DFT results

Task: estimate the r2SCAN meta-GGA result for Zn₂TiMg (#225).
Answer: average volume per atom 15.9 Å3/atom